Calculated properties

r2SCAN meta-GGA run on Ba9 N12 Ta2 in P-1 finished: electron mass (at 17° from the normal to the bc plane) = 3.1 m_e, electron mass (at 19° from [1−11]) = 6.9 m_e, electron mass (at 16° from b) = 9.6 m_e
r2SCAN meta-GGA run on As1 Ba1 O6 Rh1 in P312, at a temperature of 300 K finished: frequency below which heat is carried in 100 nm grains (50%) = 79 cm-1, frequency below which heat is carried in 100 nm grains (90%) = 230 cm-1
r²SCAN+rVV10 run on H2 K1 O2 P1 in C2/c finished: bulk modulus = 22 GPa
r²SCAN+rVV10 run on As1 Nb1 O4 in P-1 finished: volume = 13.6 Å³/atom
r2SCAN meta-GGA run on Ga1 Pt1 Th1 in P-62m finished: states at the Fermi level = 0.35 per eV per atom
optB88-vdW run on Ge2 Ni1 Pd2 V1(001) surface in P-4m2, film thickness 19.9 Å finished: work function = 4.74 eV
r²SCAN+rVV10 run on P-3m1 ZrSe2(0001) on P63/m Si3N4(0001) finished: work of separation = 0.400 J/m², shortest distance across = 2.71 Å, interface dipole = -0.779 eV
HSE06+TS (on r²SCAN+rVV10's structures) run on H2 Mg1 O4 Sn1 in C2/m, scheme: MBD-FI, parts: layers finished: exfoliation energy in HSE06+TS = 80.5 meV/Å²
r²SCAN+rVV10 with HSE06 band edges run on BaSiO3(001) on InGaN2(110) [wurtzite (10-10)] finished: valence offset (film less substrate) = -2.17 eV, conduction offset (film less substrate) = 2.69 eV
r2SCAN meta-GGA run on CrMoCN in P-3m1 finished: lattice constant a = 2.777 Å, lattice constant c = 10.93 Å
r2SCAN meta-GGA run on Ca6 Ga1 Sn2 in P-62m finished: interband ε2 (3 eV) = 6.4, interband ε2 (5 eV) = 5.3
r²SCAN+rVV10 run on C12H15ClO3 in P-1 finished: bulk modulus = 14 GPa
r²SCAN+rVV10 run on Ta2Se(001)/PbS(100) finished: shortest distance across = 3.35 Å
r2SCAN meta-GGA run on Ca3Zr2SnN6 in C2/m finished: electronic permittivity = 7.81, ionic permittivity = 39.8, refractive index = 2.79, birefringence = 0.345, reflectance below the gap = 0.224, electronic polarisability = 26.4 Å³ per formula unit
r²SCAN with HSE06 band edges run on Ba2 La1 Nb1 O6 in C2/m, lanthanum-on-barium antisite defect (remark: further charges may be stable) finished: unpaired electrons (charge +1) = 0.00, unpaired electrons (charge 0) = 1
DFT (PBEsol) run on Rb2GeSb2 in Ibam, on the lattice of Rb2SnSb2 finished: theoretical smallest direct gap = 0.515 eV
HLE17 run on V4Ru8Ga3Si in Pmmm finished: theoretical band gap = 0.00 eV
r²SCAN shifted to the HSE06 gap run on Ag1 Al1 F6 Tl2 in Fm-3m finished: refractive index at long wavelengths = 1.73, electronic permittivity = 3.00, refractive index at 589 nm = 1.76, Abbe number = 42, onset of direct absorption at 1 per μm = 5.40 eV, theoretical onset above band gap = 0.48 eV
AFQMC on cohesion (with the RPA's size correction) run on Ca1 I4 Li4 Se1 in I4/mmm finished: cohesive energy by AFQMC = 3.25 eV per atom, share of the cohesive energy that comes from correlation = 30 %
r2SCAN meta-GGA run on La2Pt8Sn in Amm2, 119Sn Mössbauer spectrum finished: isomer shift against CaSnO3 or SnO2 (Sn) = 1.52 mm/s, quadrupole splitting (Sn) = 1.02 mm/s, field gradient Vzz (Sn) = -11.8 ×10²¹ V/m², field gradient's asymmetry (Sn) = 0.54
r2SCAN meta-GGA run on Al2 Ca6 N1 in I4/mmm finished: wavelength (dip in reflectance) = 480 nm, reflectance (dip in reflectance) = 40 %
r²SCAN+U run on Mn1 O8 S2 Sr1 in R-3, at a temperature of 300 K finished: cubic forces at classical thermal displacements percent of harmonic = 13, four phonon percent of heat carrying phonons scattering = 17, tunnelling percent of conductivity = 22
HSE06 hybrid DFT run on Ba2 Co3 F10 in C2/m finished: theoretical least direct gap = 4.99 eV
r²SCAN with HSE06 band edges run on bixbyite In2O3 in Ia-3, Mo on In's site, site 24d at 0.28 0 0.25 (remark: further charges may be stable) finished: zero phonon line (hole capture at charge +2) = 1.76 eV, relaxation energy (hole capture at charge +2) = 0.77 eV, mean phonon energy (hole capture at charge +2) = 72 meV, lower bound on the Huang Rhys factor (hole capture at charge +2) = 10.7, classical barrier to nonradiative capture (hole capture at charge +2) = 0.32 eV, emission peak if radiative (hole capture at charge +2) = 0.99 eV
OFR2 run on YAuOS in Cmme finished: hole mass (harmonic mean over directions) = 0.305 m_e
HSE06 hybrid DFT run on Cd1 K2 Si1 Te4 in Fmm2 finished: theoretical band gap = 1.38 eV
DFT (PBEsol) run on Al1 N2 Sc1 in I4_1/amd, -1.5% (110) biaxial strain finished: lowest optical phonon at the zone centre (negative if imaginary) = 155.6 cm⁻¹
r2SCAN meta-GGA run on Ca1 Eu2 O8 V2 in R-3m finished: energy above hull = 26 meV/atom, cohesive energy = 6.05 eV/atom, density = 5.46 g/cm³
r2SCAN meta-GGA run on H3 Na1 O6 Se2 in P2_1/c finished: mean Bader basin volume (Na) = 8.6 Å³, mean Bader basin volume (H) = 1.3 Å³, mean Bader basin volume (Se) = 15.6 Å³, mean Bader basin volume (O) = 16.6 Å³
r2SCAN meta-GGA run on As1 Nb1 in I4_1md, dilute Mo impurity (remark: it replaces Nb; with a chemical potential of -1.35 eV for the replaced atom) finished: heat of solution from its element = -0.19 eV
PBE0 run on alpha-NaFeO2 in R-3m finished: theoretical band gap = 3.53 eV
r2SCAN meta-GGA run on Hf1 Pt5 Sb1 in P4/mmm finished: states at Fermi level with spin-orbit coupling = 0.47 per eV per atom